DFT results

According to DFT-HSE06, marrite (AgPbAsS3) has a cell volume V of 578.9 Å³, a number of formula units Z of 4 and a volume per atom of 24.12 Å³.

At the PET-OMat-S (machine-learned potential) level, ZnAlSbSe (R3m, #160) shows a cell volume V (hexagonal axes) of 325.2 Å³ and a number of formula units Z of 3.